Simulation summary

GaAl$_{4}$N$_{5}$ in I$\bar{4}$ by HSE -> volume of the unit cell (20 atoms) 211.5 Å³